With r2SCAN, we obtain for Al2WO6 (space group P42/mnm) (at 600 K) a lattice thermal conductivity (a) of 6.6 W/(m K), a lattice thermal conductivity (b) of 6.6 W/(m K) and a lattice thermal conductivity (c) of 5.8 W/(m K).

With r2SCAN, we obtain for inverse spinel magnesium indium oxide (space group #74) (T = 600 K) a lattice thermal conductivity (a) of 8.7 W/(m K), a lattice thermal conductivity (b) of 9.5 W/(m K) and a lattice thermal conductivity (c) of 8.1 W/(m K).

Calculations on C2H3K2O5P (space group #14) (T = 300 K) with r²SCAN+rVV10 yield a lattice thermal conductivity of 0.91 W/(m K), an isotopically pure lattice thermal conductivity of 0.91 W/(m K), a lattice thermal conductivity in 100 nm grains of 0.87 W/(m K), a lattice thermal diffusivity of 0.48 mm²/s and an isochoric heat capacity of 1.90 MJ/(m³ K).

Calculations on AlIrF6 (space group #148) (T = 600 K) with r2SCAN yield a lattice thermal conductivity (a) of 7.6 W/(m K), a lattice thermal conductivity (b) of 7.6 W/(m K) and a lattice thermal conductivity (c) of 10 W/(m K).

Calculations on β-manganese monoboride (T = 600 K) with r2SCAN (remark: metallic, and in good metals electrons carry most of the heat; by PBEsol, their part is 29 W/(m K) at 300 K; the lattice part leaves out scattering by electrons, so may be too high) yield a lattice thermal conductivity of 30 W/(m K), an isotopically pure lattice thermal conductivity of 31 W/(m K), a lattice thermal conductivity in 100 nm grains of 19 W/(m K), a lattice thermal diffusivity of 6.8 mm²/s, an isochoric heat capacity of 4.49 MJ/(m³ K) and a heat capacity weighted anharmonic linewidth percent of frequency of 1.2.

With r2SCAN, we obtain for KIO4 (space group I41/a) (at 300 K) a lattice thermal conductivity of 1.3 W/(m K), an isotopically pure lattice thermal conductivity of 1.3 W/(m K), a lattice thermal conductivity in 100 nm grains of 1.1 W/(m K), a lattice thermal diffusivity of 0.66 mm²/s, an isochoric heat capacity of 1.90 MJ/(m³ K) and a heat capacity weighted anharmonic linewidth percent of frequency of 4.0.

Calculations on lanthanum oxysulfide (space group #194) (T = 600 K) with r2SCAN yield a lattice thermal conductivity (a) of 5.4 W/(m K), a lattice thermal conductivity (b) of 5.4 W/(m K) and a lattice thermal conductivity (c) of 3.5 W/(m K).

With r2SCAN, we obtain for K2NiF4-type Rb2MgF4 (T = 300 K) a lattice thermal conductivity (a) of 4.0 W/(m K), a lattice thermal conductivity (b) of 4.0 W/(m K) and a lattice thermal conductivity (c) of 2.2 W/(m K).

Calculations on BaMn2AsP (space group #107) (T = 600 K) with r2SCAN yield a lattice thermal conductivity of 2.0 W/(m K), an isotopically pure lattice thermal conductivity of 2.0 W/(m K), a lattice thermal conductivity in 100 nm grains of 1.6 W/(m K), a lattice thermal diffusivity of 1.1 mm²/s, an isochoric heat capacity of 1.83 MJ/(m³ K) and a heat capacity weighted anharmonic linewidth percent of frequency of 2.6.

With r2SCAN, we obtain for Al5C3N (space group #186) (T = 600 K) a lattice thermal conductivity (a) of 13 W/(m K), a lattice thermal conductivity (b) of 13 W/(m K) and a lattice thermal conductivity (c) of 8.9 W/(m K).

With r²SCAN+rVV10, we obtain for Al2SbP (space group #115) (T = 600 K) a lattice thermal conductivity of 18 W/(m K), an isotopically pure lattice thermal conductivity of 18 W/(m K), a lattice thermal conductivity in 100 nm grains of 9.2 W/(m K), a lattice thermal diffusivity of 11 mm²/s, an isochoric heat capacity of 1.63 MJ/(m³ K) and a heat capacity weighted anharmonic linewidth percent of frequency of 0.94.

Calculations on YMnAlS4 (space group #74) (T = 600 K) with r2SCAN yield a lattice thermal conductivity of 1.9 W/(m K), an isotopically pure lattice thermal conductivity of 1.9 W/(m K), a lattice thermal conductivity in 100 nm grains of 1.4 W/(m K), a lattice thermal diffusivity of 1.0 mm²/s, an isochoric heat capacity of 1.89 MJ/(m³ K) and a heat capacity weighted anharmonic linewidth percent of frequency of 6.9.

With r²SCAN+rVV10, we obtain for Sr6Te3SeS2 (space group #12) (T = 300 K) a lattice thermal conductivity (a) of 4.4 W/(m K), a lattice thermal conductivity (b) of 4.0 W/(m K) and a lattice thermal conductivity (c) of 4.9 W/(m K).

Calculations on lanthanum yttrium oxide (space group #11) (T = 600 K) with r2SCAN yield a lattice thermal conductivity of 3.0 W/(m K), an isotopically pure lattice thermal conductivity of 3.0 W/(m K), a lattice thermal conductivity in 100 nm grains of 2.2 W/(m K), a lattice thermal diffusivity of 1.4 mm²/s, an isochoric heat capacity of 2.10 MJ/(m³ K) and a heat capacity weighted anharmonic linewidth percent of frequency of 4.8.

With r2SCAN, we obtain for LaAlSe2 (space group #6) (T = 300 K) a lattice thermal conductivity of 5.8 W/(m K), an isotopically pure lattice thermal conductivity of 6.1 W/(m K), a lattice thermal conductivity in 100 nm grains of 4.2 W/(m K), a lattice thermal diffusivity of 3.7 mm²/s, an isochoric heat capacity of 1.57 MJ/(m³ K) and a heat capacity weighted anharmonic linewidth percent of frequency of 0.94.

With r²SCAN+rVV10, we obtain for Ba4Te3Se (space group #47) (T = 600 K) a lattice thermal conductivity of 2.0 W/(m K), an isotopically pure lattice thermal conductivity of 2.0 W/(m K), a lattice thermal conductivity in 100 nm grains of 1.6 W/(m K), a lattice thermal diffusivity of 2.0 mm²/s, an isochoric heat capacity of 1.00 MJ/(m³ K) and a heat capacity weighted anharmonic linewidth percent of frequency of 3.5.

With r2SCAN, we obtain for X2-scandium oxyorthosilicate (space group #15) (T = 600 K) a lattice thermal conductivity of 2.4 W/(m K), an isotopically pure lattice thermal conductivity of 2.4 W/(m K), a lattice thermal conductivity in 100 nm grains of 2.2 W/(m K), a lattice thermal diffusivity of 0.76 mm²/s, an isochoric heat capacity of 3.15 MJ/(m³ K) and a heat capacity weighted anharmonic linewidth percent of frequency of 5.8.

Calculations on Ca2Hf3O8 (space group #12) (T = 300 K) with r2SCAN yield a lattice thermal conductivity of 7.1 W/(m K), an isotopically pure lattice thermal conductivity of 7.2 W/(m K), a lattice thermal conductivity in 100 nm grains of 4.2 W/(m K), a lattice thermal diffusivity of 3.1 mm²/s, an isochoric heat capacity of 2.30 MJ/(m³ K) and a heat capacity weighted anharmonic linewidth percent of frequency of 1.8.

With r2SCAN, we obtain for Ca2BiScO6 (space group #14) (T = 300 K) a lattice thermal conductivity of 4.1 W/(m K), an isotopically pure lattice thermal conductivity of 4.1 W/(m K), a lattice thermal conductivity in 100 nm grains of 2.9 W/(m K), a lattice thermal diffusivity of 1.6 mm²/s, an isochoric heat capacity of 2.60 MJ/(m³ K) and a heat capacity weighted anharmonic linewidth percent of frequency of 2.6.

Calculations on MgFe2O5 (space group #63) (T = 600 K) with r²SCAN+U yield a lattice thermal conductivity (a) of 3.1 W/(m K), a lattice thermal conductivity (b) of 3.8 W/(m K) and a lattice thermal conductivity (c) of 4.3 W/(m K).

With r2SCAN, we obtain for CaZrO3 (space group R-3) (at 300 K) a lattice thermal conductivity of 10 W/(m K), an isotopically pure lattice thermal conductivity of 10 W/(m K), a lattice thermal conductivity in 100 nm grains of 6.0 W/(m K), a lattice thermal diffusivity of 4.3 mm²/s, an isochoric heat capacity of 2.39 MJ/(m³ K) and a heat capacity weighted anharmonic linewidth percent of frequency of 1.8. Experiment gives CaZrO3 (Pnma) a thermal conductivity of 4.6 W/(m K) (commercial dielectric ceramic grade).

With r²SCAN+U, we obtain for MgFeCr4O8 (space group Cm) (at 600 K) a lattice thermal conductivity of 9.4 W/(m K), an isotopically pure lattice thermal conductivity of 9.5 W/(m K), a lattice thermal conductivity in 100 nm grains of 5.6 W/(m K), a lattice thermal diffusivity of 2.6 mm²/s, an isochoric heat capacity of 3.62 MJ/(m³ K) and a heat capacity weighted anharmonic linewidth percent of frequency of 1.6.

With r²SCAN+rVV10, we obtain for AuIn5Te8 (space group #5) (T = 600 K) a lattice thermal conductivity of 0.43 W/(m K), an isotopically pure lattice thermal conductivity of 0.44 W/(m K), a lattice thermal conductivity in 100 nm grains of 0.37 W/(m K), a lattice thermal diffusivity of 0.37 mm²/s, an isochoric heat capacity of 1.19 MJ/(m³ K) and a heat capacity weighted anharmonic linewidth percent of frequency of 6.1.

With r2SCAN, we obtain for MnV3S8 (space group P63mc) (at 600 K) a lattice thermal conductivity (a) of 2.0 W/(m K), a lattice thermal conductivity (b) of 2.0 W/(m K) and a lattice thermal conductivity (c) of 2.0 W/(m K).